DFT results

Q: What does r2SCAN give for NiAgCu2 in P4/mmm?
A: The density of electronic states g(E) within roughly 0.4 eV on either side of the Fermi level is 0.663 states/eV per atom.

Task: estimate the PBEsol result for monoclinic La₄Bi₃Te in P2/c, monoclinic.
Answer: density of electronic states g(E) within roughly 0.4 eV on either side of the Fermi level 0.364 states/eV per atom, arithmetic mean of the Voigt and Reuss shear moduli 29.18 GPa, E_VRH 74.39 GPa, highest Gamma-point phonon wavenumber of the calculated cell 132.3 cm⁻¹, E − E(I4/mmm ordering) 2.034 meV/atom and polycrystalline Poisson's ratio ν (Hill average) 0.275

Q: What does EV93 give for La substituting for Ca (8-fold site) in Ca3RhZn3 in P-1 (1 in 12)?
A: The density of electronic states g(E) within roughly 0.4 eV on either side of the Fermi level is 0.608 states/eV per atom.

Q: What does mBEEF give for monoclinic TaNb₃As₂P₂ in C2, monoclinic?
A: The density of electronic states g(E) within roughly 0.4 eV on either side of the Fermi level is 0.237 states/eV per atom.

Q: What does HSE06 give for tetragonal Pd₂Al in I4/mcm, tetragonal?
A: The density of electronic states g(E) within roughly 0.4 eV on either side of the Fermi level is 0.286 states/eV per atom.

Q: What does N12 give for CoNiAu2Sn8 in Pmmm?
A: The density of electronic states g(E) within roughly 0.4 eV on either side of the Fermi level is 0.492 states/eV per atom.

Task: estimate the AM05 result for orthorhombic TiW in Cmmm, orthorhombic.
Answer: density of electronic states g(E) within roughly 0.4 eV on either side of the Fermi level 1.280 states/eV per atom

Q: What does LDA give for Mg2HfIn in C2/m?
A: The density of electronic states g(E) within roughly 0.4 eV on either side of the Fermi level is 0.450 states/eV per atom.

Task: estimate the LDA result for Re incorporated on the Mo sublattice (Re_{Mo}) in triclinic V₃W₃Mo in P1̄, triclinic (1 out of 4).
Answer: density of electronic states g(E) within roughly 0.4 eV on either side of the Fermi level 0.692 states/eV per atom

Q: What does WC give for Ir substituting for Co in Co2NiAgAl4 in C2/m (1 in 8)?
A: The density of electronic states g(E) within roughly 0.4 eV on either side of the Fermi level is 0.460 states/eV per atom.

Q: What does PBEsol give for a neutral C vacancy (V_{C}) (site 4 of 7) in monoclinic Hf₃Nb₃TiC₇ in Cm, monoclinic (42-atom supercell)?
A: The density of electronic states g(E) within roughly 0.4 eV on either side of the Fermi level is 0.272 states/eV per atom.

Task: estimate the PBEsol result for Y4SiGeTe2 in P2/m.
Answer: density of electronic states g(E) within roughly 0.4 eV on either side of the Fermi level 0.253 states/eV per atom

Task: estimate the r2SCAN result for Sn incorporated on the Al sublattice (Sn_{Al}) (site 1 of 6) in trigonal RhCu₃Al₆ in P3m1, trigonal (1 out of 18).
Answer: density of electronic states g(E) within roughly 0.4 eV on either side of the Fermi level 0.199 states/eV per atom

Task: estimate the HSE06 result for Ti8Ni2AgPd in I4/mmm.
Answer: density of electronic states g(E) within roughly 0.4 eV on either side of the Fermi level 0.502 states/eV per atom and energy relative to the composition-weighted average of Ti₄NiPd and Ti₄NiAg in their P4/mmm forms 5.972 meV/atom

Task: estimate the HISS result for Si incorporated on the Al sublattice (Si_{Al}) in orthorhombic Ag₅Al in Pmmn, orthorhombic (1 out of 4).
Answer: density of electronic states g(E) within roughly 0.4 eV on either side of the Fermi level 0.237 states/eV per atom

Q: What does PBEsol give for orthorhombic Ni₁₀Au₂In₃Co in Pmmm, orthorhombic?
A: The density of electronic states g(E) within roughly 0.4 eV on either side of the Fermi level is 1.038 states/eV per atom, the spin polarization around the Fermi energy is -41.48 %, the arithmetic mean of the Voigt and Reuss shear moduli is 69.30 GPa, the E_VRH is 184.2 GPa, the largest local magnetic moment (spin contribution) is 2.026 μ_B and the energy relative to the composition-weighted average of Ni₅AuIn₂ and Ni₅AuCo₂ in their I4/mmm forms is 20.53 meV/atom.